DFT results

When Fe2Si (phase not stated) is measured, the density is 7 g/cm³. We ran r2SCAN on Fe2Si in P-3m1 and found that its energy above hull (E_hull) is 28 meV atom⁻¹, its atomisation energy per atom is 4.87 eV atom⁻¹, its Fermi-level density of states is 0.27 per eV per atom, its unrenormalized Sommerfeld coefficient γ0 is 1.89 mJ/(mol K²) and its density is 7.33 g/cm3.

We ran r2SCAN on Sc3ZrSn2C2 in P3m1 and found that its energy above hull (E_hull) is 3 meV atom⁻¹, its atomisation energy per atom is 5.76 eV atom⁻¹, its Fermi-level density of states is 0.38 per eV per atom, its unrenormalized Sommerfeld coefficient γ0 is 7.12 mJ/(mol K²), its density is 5.57 g/cm3 and its E_form (SOC) is -0.819 eV atom⁻¹.

We ran r2SCAN on La2MgNi3Ga4 in P-4m2 and found that its energy above hull (E_hull) is 74 meV atom⁻¹, its atomisation energy per atom is 4.00 eV atom⁻¹, its Fermi-level density of states is 0.68 per eV per atom, its unrenormalized Sommerfeld coefficient γ0 is 16.1 mJ/(mol K²) and its density is 6.77 g/cm3.

When K8SrPo6 in I-42m is calculated with r2SCAN+rVV10, the energy above hull (E_hull) is 14 meV atom⁻¹, the atomisation energy per atom is 2.71 eV atom⁻¹, the Fermi-level density of states is 0.32 per eV per atom, the unrenormalized Sommerfeld coefficient γ0 is 11.2 mJ/(mol K²), the density is 4.56 g/cm3 and the E_form (SOC) is -1.041 eV atom⁻¹.

When Ca3Mg12Rh4 in P6_3/mmc is calculated with r2SCAN, the energy above hull (E_hull) is 8 meV atom⁻¹, the atomisation energy per atom is 2.88 eV atom⁻¹, the Fermi-level density of states is 0.47 per eV per atom, the unrenormalized Sommerfeld coefficient γ0 is 21.3 mJ/(mol K²) and the density is 3.47 g/cm3.

When Sr2Pt2O7 in Fd-3m is calculated with r2SCAN, the energy above hull (E_hull) is 64 meV atom⁻¹, the atomisation energy per atom is 4.67 eV atom⁻¹, the Fermi-level density of states is 0.22 per eV per atom, the unrenormalized Sommerfeld coefficient γ0 is 5.7 mJ/(mol K²), the density is 7.82 g/cm3 and the E_form (SOC) is -1.532 eV atom⁻¹.

When LaMg3Ni2 in C2/m is calculated with r2SCAN, the energy above hull (E_hull) is 80 meV atom⁻¹, the atomisation energy per atom is 3.17 eV atom⁻¹, the Fermi-level density of states is 0.50 per eV per atom, the unrenormalized Sommerfeld coefficient γ0 is 7.14 mJ/(mol K²) and the density is 4.50 g/cm3.

We ran r2SCAN+rVV10 on CuMnTeSe in R3m and found that its energy above hull (E_hull) is 82 meV atom⁻¹, its atomisation energy per atom is 3.62 eV atom⁻¹, its Fermi-level density of states is 0.45 per eV per atom, its unrenormalized Sommerfeld coefficient γ0 is 4.28 mJ/(mol K²), its density is 5.49 g/cm3 and its E_form (SOC) is -0.415 eV atom⁻¹.

Experimentally, NbPS (Immm) has a density of 5.29 g/cm³ (powder). When NbPS in Immm is calculated with r2SCAN, the energy above hull (E_hull) is 42 meV atom⁻¹, the atomisation energy per atom is 5.22 eV atom⁻¹, the Fermi-level density of states is 0.46 per eV per atom, the unrenormalized Sommerfeld coefficient γ0 is 3.27 mJ/(mol K²) and the density is 5.28 g/cm3.

We ran r2SCAN on Sc2TiInN in P4/mmm and found that its energy above hull (E_hull) is 29 meV atom⁻¹, its atomisation energy per atom is 5.14 eV atom⁻¹, its Fermi-level density of states is 0.42 per eV per atom, its unrenormalized Sommerfeld coefficient γ0 is 4.90 mJ/(mol K²) and its density is 5.30 g/cm3.

When ZnPt3O8 in R-3m is calculated with r2SCAN+rVV10, the energy above hull (E_hull) is 160 meV atom⁻¹, the atomisation energy per atom is 4.21 eV atom⁻¹, the Fermi-level density of states is 0.26 per eV per atom, the unrenormalized Sommerfeld coefficient γ0 is 7.4 mJ/(mol K²), the density is 9.30 g/cm3 and the E_form (SOC) is -0.661 eV atom⁻¹.

We ran r2SCAN on BiInRuO6 in P-31c and found that its energy above hull (E_hull) is 81 meV atom⁻¹, its atomisation energy per atom is 4.34 eV atom⁻¹, its Fermi-level density of states is 0.18 per eV per atom, its unrenormalized Sommerfeld coefficient γ0 is 3.78 mJ/(mol K²), its density is 7.48 g/cm3 and its E_form (SOC) is -1.173 eV atom⁻¹.

When FeCo2NiN in P4/mmm is calculated with r2SCAN, the energy above hull (E_hull) is 93 meV atom⁻¹, the atomisation energy per atom is 4.72 eV atom⁻¹, the Fermi-level density of states is 0.66 per eV per atom, the unrenormalized Sommerfeld coefficient γ0 is 7.85 mJ/(mol K²) and the density is 7.93 g/cm3.

We ran r2SCAN on La2YNi in Pnma and found that its energy above hull (E_hull) is 26 meV atom⁻¹, its atomisation energy per atom is 4.32 eV atom⁻¹, its Fermi-level density of states is 1.12 per eV per atom, its unrenormalized Sommerfeld coefficient γ0 is 10.52 mJ/(mol K²) and its density is 6.00 g/cm3.

We ran r2SCAN on Ag3Al4 in R3m and found that its energy above hull (E_hull) is 22 meV atom⁻¹, its atomisation energy per atom is 3.30 eV atom⁻¹, its Fermi-level density of states is 0.24 per eV per atom, its unrenormalized Sommerfeld coefficient γ0 is 3.92 mJ/(mol K²) and its density is 6.23 g/cm3.

We ran r2SCAN+rVV10 on Y6AgSe4 in Cmcm and found that its energy above hull (E_hull) is 0.0 meV atom⁻¹, its atomisation energy per atom is 5.20 eV atom⁻¹, its Fermi-level density of states is 0.55 per eV per atom, its unrenormalized Sommerfeld coefficient γ0 is 14.2 mJ/(mol K²) and its density is 5.76 g/cm3.

We ran r2SCAN on WMn3B4 in Pm and found that its energy above hull (E_hull) is 16 meV atom⁻¹, its atomisation energy per atom is 5.74 eV atom⁻¹, its Fermi-level density of states is 0.23 per eV per atom, its unrenormalized Sommerfeld coefficient γ0 is 4.40 mJ/(mol K²), its density is 8.98 g/cm3 and its E_form (SOC) is -0.431 eV atom⁻¹.

When Ti3WZn2 in P4/mmm is calculated with r2SCAN, the energy above hull (E_hull) is 22 meV atom⁻¹, the atomisation energy per atom is 4.33 eV atom⁻¹, the Fermi-level density of states is 0.73 per eV per atom, the unrenormalized Sommerfeld coefficient γ0 is 10.26 mJ/(mol K²), the density is 8.08 g/cm3 and the E_form (SOC) is -0.168 eV atom⁻¹.

We ran r2SCAN on Sc2Rh4ZnIn in R-3m and found that its energy above hull (E_hull) is 4 meV atom⁻¹, its atomisation energy per atom is 5.08 eV atom⁻¹, its Fermi-level density of states is 0.33 per eV per atom, its unrenormalized Sommerfeld coefficient γ0 is 6.24 mJ/(mol K²) and its density is 9.08 g/cm3.

We ran r2SCAN on Ti2Pd9Te in P4/mmm and found that its energy above hull (E_hull) is 31 meV atom⁻¹, its atomisation energy per atom is 4.56 eV atom⁻¹, its Fermi-level density of states is 0.50 per eV per atom, its unrenormalized Sommerfeld coefficient γ0 is 14.0 mJ/(mol K²), its density is 10.54 g/cm3 and its E_form (SOC) is -0.506 eV atom⁻¹.

When La2Pd5Sn3 in Ibam is calculated with r2SCAN, the energy above hull (E_hull) is 53 meV atom⁻¹, the atomisation energy per atom is 4.61 eV atom⁻¹, the Fermi-level density of states is 0.68 per eV per atom, the unrenormalized Sommerfeld coefficient γ0 is 16.0 mJ/(mol K²), the density is 8.82 g/cm3 and the E_form (SOC) is -0.791 eV atom⁻¹.

We ran r2SCAN on La3Pd9PtB2 in P-3m1 and found that its energy above hull (E_hull) is 82 meV atom⁻¹, its atomisation energy per atom is 5.13 eV atom⁻¹, its Fermi-level density of states is 0.31 per eV per atom, its unrenormalized Sommerfeld coefficient γ0 is 11.1 mJ/(mol K²), its density is 9.69 g/cm3 and its E_form (SOC) is -0.674 eV atom⁻¹.

We ran r2SCAN on Mg14MnCu in P-6m2 and found that its energy above hull (E_hull) is 61 meV atom⁻¹, its atomisation energy per atom is 1.90 eV atom⁻¹, its Fermi-level density of states is 0.37 per eV per atom, its unrenormalized Sommerfeld coefficient γ0 is 13.9 mJ/(mol K²) and its density is 2.27 g/cm3.

We ran r2SCAN on Y4Ga3Si in Pmm2 and found that its energy above hull (E_hull) is 2 meV atom⁻¹, its atomisation energy per atom is 4.52 eV atom⁻¹, its Fermi-level density of states is 0.49 per eV per atom, its unrenormalized Sommerfeld coefficient γ0 is 9.28 mJ/(mol K²) and its density is 5.27 g/cm3.